DFT results

| compound | symmetry | system | functional | result |
|---|---|---|---|---|
| Ni3AgAu2In6 | R-3 | +1.5% biaxial strain in the (0001) plane | PBEsol+DMFT | electronic heat capacity coefficient γ 14.95 mJ/(mol K²) |
| NbV3Mo | C2/m | - | r2SCAN meta-GGA | energy above hull 78 meV/atom; cohesive energy 5.23 eV/atom; states at Fermi level 1.16 per eV per atom; unenhanced Sommerfeld coefficient 13.65 mJ/(mol K²); density 7.69 g/cm³ |
| Y2Ru2B2C | C2/m | - | r2SCAN meta-GGA | energy above hull 11 meV/atom; cohesive energy 6.41 eV/atom; states at Fermi level 0.35 per eV per atom; unenhanced Sommerfeld coefficient 5.81 mJ/(mol K²); density 6.58 g/cm³ |
| Ag3Mg4F12 | Im-3 | - | r2SCAN meta-GGA | isochoric heat capacity (50 K) 86 J/(mol K); isochoric heat capacity (100 K) 205 J/(mol K); isochoric heat capacity (200 K) 350 J/(mol K); isochoric heat capacity (298 K) 408 J/(mol K); isochoric heat capacity (600 K) 456 J/(mol K); isochoric heat capacity (1000 K) 467 J/(mol K) |